Computed values

[r2SCANh] CaWO4 (I41/a): unit cell volume (24 atoms) = 310.6 Å³
[r2SCAN+rVV10] tetragonal Mo3Co4ZnGe4 (I-42m, No. 121): cell volume = 344.6 Å³, number of formula units Z = 2, volume per atom = 14.36 Å³
[SevenNet-0 (machine-learned potential)] monoclinic V3Ni2Ir (C2/m, No. 12): conventional cell volume (Z = 2) = 150.5 Å³, volume per atom = 12.54 Å³
[DFT (r2SCAN)] ullmannite-type IrBiSe: cell volume (Z = 4) = 255.9 Å³
[r2SCAN+SOC] tetragonal WRu3 (P4/mmm, No. 123): unit-cell volume (4 atoms) = 56.65 Å³
[r2SCAN+rVV10] rhombohedral Y8Ge3AsTe3 (R-3m, No. 166): volume of the unit cell (hexagonal axes) = 1274 Å³, number of formula units Z = 3
[DFT-PBEsol] HfWN2 (P-6m2): unit cell volume = 43.09 Å³, number of formula units Z = 1
[DFT (r2SCAN)] SrPdGa2Ge (Cmcm): volume of the conventional unit cell = 403.4 Å³, number of atoms in the cell = 20